r2SCAN predicts that Rb3Mg2HgCl9 (P-3m1) has a r²SCAN bandgap excluding SOC of 2.79 eV.
r2SCAN predicts that BaAu2GeSe4 (I222) has a r²SCAN bandgap excluding SOC of 0.64 eV.
r2SCAN gives TlHgInF2 (P21/m) a r²SCAN bandgap excluding SOC of 0.12 eV.
r2SCAN predicts that YI2Cl (C2/m) has a r²SCAN bandgap excluding SOC of 3.16 eV.
r2SCAN gives K2PdS2 (Immm) a r²SCAN bandgap excluding SOC of 1.30 eV.
r2SCAN predicts that NaBaMoN3 (C2/c) has a r²SCAN bandgap excluding SOC of 1.47 eV.
r2SCAN gives LiNbO2 (P63/mmc) a r²SCAN bandgap excluding SOC of 1.84 eV.
r2SCAN predicts that CaCd2TeO6 (P21/c) has a r²SCAN bandgap excluding SOC of 2.44 eV.
r2SCAN predicts that C15H10F3N5O2 (P-1) has a r²SCAN bandgap excluding SOC of 1.78 eV.
r2SCAN gives NaCuSnS3 (P21/m) a r²SCAN bandgap excluding SOC of 0.21 eV.
r2SCAN gives PbCeV2O8 (I-4m2) a r²SCAN bandgap excluding SOC of 0.81 eV.
r2SCAN predicts that LaAgOSe (P4/nmm) has a r²SCAN bandgap excluding SOC of 1.67 eV.
r2SCAN gives C12H21CuN2Si (P-1) a r²SCAN bandgap excluding SOC of 3.34 eV.
r2SCAN predicts that Hg3(BO3)2 (mercury(II) orthoborate) (R-3c) has a r²SCAN bandgap excluding SOC of 2.95 eV.
r2SCAN predicts that C6H14N8NiO2 (P21/c) has a r²SCAN bandgap excluding SOC of 1.46 eV.
r2SCAN predicts that Na2TiO2S (C2/c) has a r²SCAN bandgap excluding SOC of 3.01 eV.
r2SCAN gives Mg2CdCl6 (C2/m) a r²SCAN bandgap excluding SOC of 4.89 eV.
r2SCAN predicts that K3AuH4 (Pmmn) has a r²SCAN bandgap excluding SOC of 2.56 eV.
r2SCAN predicts that Ca2GaF7 (Pnma) has a r²SCAN bandgap excluding SOC of 7.40 eV.
r2SCAN gives GaGeCl (Cmcm) a r²SCAN bandgap excluding SOC of 0.65 eV.
r2SCAN predicts that C9H12N2O (P21) has a r²SCAN bandgap excluding SOC of 3.07 eV.
r2SCAN gives La2CuAlS5 (Cmc21) a r²SCAN bandgap excluding SOC of 1.36 eV.
r2SCAN predicts that C12H6F2N2O4Zn (Fdd2) has a r²SCAN bandgap excluding SOC of 3.24 eV.
r2SCAN gives CaHgI4 (P2/m) a r²SCAN bandgap excluding SOC of 1.56 eV.